Computed values

r2SCAN+rVV10 run on La₂Ge₂Bi [P4/mbm, No. 127] finished: λ at the reflectance dip = 740 nm, reflectivity at the dip wavelength = 51 %
r2SCAN run on RbRh₅S₈ [C2/m, No. 12] finished: splitting of the top two valence bands = 0.16 eV
r2SCAN+rVV10 run on SnNSe [P2₁/c, No. 14] finished: effective electron mass in the c direction = 0.14 m₀, electron effective mass along b = 0.15 m₀, electron effective mass m* parallel to the reciprocal axis a* = 32 m₀
r2SCAN run on SrZnGa₂Si [Imm2, No. 44] finished: mean Bader charge on strontium atoms = 1.38 e, mean Bader charge on zinc atoms = -0.07 e, mean Bader charge on gallium atoms = -0.28 e, mean Bader charge on silicon atoms = -0.76 e
r2SCAN+U+rVV10 run on NiRuCl₆ [R-3, No. 148] finished: elastic shear modulus = 31 GPa, modulus of elasticity in tension = 75 GPa
r2SCAN run on Sr2NdOsO6 [C2/m] (remark: 4f moments left out) finished: net magnetization = 0.00 μB/atom
r2SCAN run on RhPd₁₄Sn [Amm2, No. 38] finished: saturation magnetisation μ_0M_s = 0.23 T, spin polarization at the Fermi level = -54 %
HSE06 + spin-orbit coupling run on RhAsO₄ [I4₁md, No. 109] finished: intrinsic carrier concentration ni at T = 900 K = 2.4e+16 cm^-3
r2SCAN run on BaZnGeO4 [P63] finished: elastic shear modulus = 29.6 GPa, modulus of elasticity in tension = 78.8 GPa, Poisson's ratio (μ) = 0.33, density = 5.07 g/cm³, bulk modulus = 76.7 GPa, universal anisotropy index A^U = 0.17
HSE06 run on Y₅Ru₂Au [Fmmm, No. 69], neutral Ru vacancy (site 1 of 2), periodic cell with 32 atoms finished: electronic DOS in a window of about ±0.4 eV centered on the Fermi energy = 0.691 states/eV per atom
r2SCAN and r2SCAN+rVV10 run on Na₃Sr₃GaAs₄ [P6₃mc, No. 186] finished: total (electronic + ionic) dielectric constant = 14.3
PBEsol run on Au₃Zn [P4/mmm, No. 123] finished: electronic DOS in a window of about ±0.2 eV centered on the Fermi energy = 0.278 states/eV per atom, Fermi velocity averaged over the Fermi surface = 11.24 10⁵ m/s, GH = 22.52 GPa, VRH-averaged elastic modulus E = 64.52 GPa, C11 = 185.4 GPa, C12 = 141.0 GPa
r2SCAN+rVV10 run on C₄H₇CdIN₂OS₂ [P2₁/c, No. 14] finished: formation energy relative to the convex hull = 207 meV per atom, cohesive energy per atom = 4.08 eV/atom, density = 2.69 g/cm³, spin-orbit-corrected formation energy per atom = -0.268 eV/atom
r2SCAN run on La2ZnAl7 [P-4m2] finished: Vzz(La) = 4.46 ×10²¹ V/m², ηQ(La) = 0.20, La quadrupolar coupling constant CQ (absolute value) = 22.2 MHz, highest zero-field quadrupole resonance frequency of the La nuclei = 4.74 MHz, Vzz(Zn) = -3.48 ×10²¹ V/m², ηQ(Zn) = 0.00
r2SCAN run on La2Ag5Ga3 [Ibam] finished: minimum Ag–Ga interatomic distance = 2.55 Å, minimum La–Ag interatomic distance = 3.24 Å
HSE06 run on C-type yttrium(III) oxide, complex formed by Y-site Ge and Y-site Si (remark: the host may rearrange around Ge_Y–Si_Y(+4)) finished: complex binding energy for Fermi level at the host's own trapped hole's level (> 0 is attractive) = 0.51 eV